Simulation summary

Task: estimate the r²SCAN result for ordered ZnGa0.5Al1.5 (P6_3/mmc, No. 194).
Answer: colour CIELAB (L*) 96, colour CIELAB (a*) -1, colour CIELAB (b*) 1 and colour CIELAB (C*) 1